DFT results

Ta-Ga compound Ta2Ga in I4/mcm / r2SCAN / N_5d(E_F) of Ta in states/(eV·Ta atom) 0.59 / N_4s(E_F) of Ga in states/(eV·Ga atom) 0.005 / N_4p(E_F) of Ga in states/(eV·Ga atom) 0.073
wurtzite ZnO(11-20) slab, terminated by ZnO over ZnO / r2SCAN / calculated energy gap at the surface 1.24 eV
SrTeO4 in Pbcn, H_{i} center / r2SCAN with HSE06 band edges / (+1/-1) CTL above the VBM 3.22 eV / (+1/-1) CTL below the CBM 1.10 eV
CsIn2NpI6 (cesium indium neptunium iodide) in R3 / r2SCAN+U / magnetization 0.091 T
V2NbTa2C5 (vanadium niobium tantalum carbide) in I4/mmm / PBEsol / bulk modulus K 324 GPa
Mg2ZrIn3 in P4/mmm, spin-orbit: if heavy / r2SCAN with the coupling to phonons / r2SCAN electronic specific heat coefficient γ, including any spin-orbit correction 14.01 mJ/(mol K²)
Pt2AuZn4 in Cmmm / r2SCAN / d_NN(Zn–Zn) 2.54 Å / distance between the nearest platinum and zinc atoms 2.62 Å / distance between the nearest gold and zinc atoms 2.63 Å
SrLaAgSi3 in Fmmm / r2SCAN / C_abs/V of a small sphere in water (400–700 nm) 12 μm²/μm³ / C_abs/V of a small sphere in water (700–1350 nm) 7.0 μm²/μm³
BaPdSi (barium palladium silicide) in P213 / r2SCAN / ε_2^inter(0.5 eV) 27 / ε_2^inter(0.75 eV) 27 / ε_2^inter(1 eV) 25 / ε_2^inter(1.25 eV) 23 / ε_2^inter(1.5 eV) 15 / ε_2^inter(2 eV) 18
Sr2FePdO6 (strontium iron palladium oxide) in I4/m / r2SCAN / cell volume per atom 11.7 Å^3/atom
NaFeV2O7 (sodium iron vanadium oxide) in C2 / HSE06 / calculated smallest valence-to-conduction band separation at the same k-point 3.82 eV
CdAl4As4Se in R3m, at 300 K / r2SCAN / 50% quantile of the κ_L-weighted phonon frequency distribution 82 cm-1 / 90% quantile of the κ_L-weighted phonon frequency distribution 126 cm-1